[DFT (r2SCAN)] tetragonal CuAgZn5 in P4/mmm, No. 123: unit cell volume = 105.0 Å³, number of formula units Z = 1
[r²SCAN+U+rVV10] CrTiF7 in C2221: unit cell volume = 414.4 Å³, number of atoms in the cell = 36
[PBE+U] Li2MgMn3O8 in R-3m: unit cell volume (hexagonal axes, 42 atoms) = 431.3 Å³
[DFT (r2SCAN)] tetragonal LaCrAsO in P4/nmm, No. 129: unit cell volume = 151.2 Å³, number of formula units Z = 2, volume per atom = 18.90 Å³